Q: What does PBEsol+DMFT give for sodium molybdenum bromide (Na<sub>2</sub>MoBr<sub>6</sub>) [R-3] (ε_[11-20] = -4.5%, uniaxial)?
A: The electronic heat capacity coefficient γ is 112.59 mJ/(mol K²).